Simulation summary

MgCaTe2 [P4/mmm] by DFT (r2SCAN) → unit-cell volume (Z = 1) 118.6 Å³